Computed values

[r²SCAN with HSE06 band edges] SrAl2S4 (strontium aluminum sulfide) (Fddd), Al self-interstitial (Al_{i}), at the defect's most favorable μ limit: defect formation energy at the valence band maximum (q = -3) = 16.76 eV
[r²SCAN] Sr2Cu2CoO2Se2 (I4/mmm): shear modulus G = 38.0 GPa, Young's modulus E = 99.2 GPa, Poisson's coefficient ν = 0.30, D_calc = 6.13 g/cc, bulk modulus (K) = 79.8 GPa, A^U = 0.56
[r²SCAN] MgIn3Ga3 (R-3): L* value = 96, CIE 1976 a* coordinate = 0.00, CIELAB yellow-blue coordinate b* = 0.00, metric chroma C*ab = 0.00
[r²SCAN] intermetallic RhPdBi (P4/nmm): Rh-site Vzz = 1.48 ×10²¹ V/m², EFG asymmetry parameter η at the Rh site = 0.00, Pd-site Vzz = -4.09 ×10²¹ V/m², EFG asymmetry parameter η at the Pd site = 0.00, unsigned quadrupole coupling constant (QCC) of Pd = 65.3 MHz, highest ν_NQR(Pd) = 19.6 MHz
[r²SCAN] SnPbAg2S2Se2 (C2): lowest optical phonon frequency at Γ (imaginary shown as negative) = 32.77 cm-1
[HSE06] Sc6PuO12 (R-3): calculated band gap = 2.80 eV
[r²SCAN+SOC] intermetallic Fe2Co (P4/mmm): dimensionless magnetic hardness (κ) = 0.13, magnetization due to electron spin = 2.49 T; vs measured: Fe2Co (phase not stated): saturation magnetisation = 2.43 T (298 K, saturation induction, approximate composition)
[r²SCAN+SOC] Pb3Zn3Se5Te (P3m1): heat of formation = -0.52 eV atom⁻¹
[r²SCAN+rVV10] Ta2CSe2 (P-3m1): Re(ε) at 633 nm = 6.1, Im(ε) at 633 nm = 8.0
[r²SCAN+rVV10 with HSE06 band edges] Ni(111)/ML BiOI (remark: this method failed a lab check: a barrier's change between two contacts, against spectra): hole Schottky barrier = 2.62 eV
[r²SCAN+SOC] AcBr3 (actinium bromide) (P63/m), conduction electrons: thermoelectric power at room temperature and a carrier density of 1e+18 cm⁻³ = -459 μV/K, thermoelectric power at room temperature and a carrier density of 1e+19 cm⁻³ = -264 μV/K, thermoelectric power at room temperature and a carrier density of 1e+20 cm⁻³ = -100 μV/K, thermoelectric power at room temperature and a carrier density of 1e+21 cm⁻³ = -21 μV/K
[r²SCAN] Sr2LaSi6 (strontium lanthanum silicide) (P6/mmm): energy width ΔE of the hyperbolic window = 0.00 eV, average imaginary part of the interband relative permittivity (800–2500 nm) = 43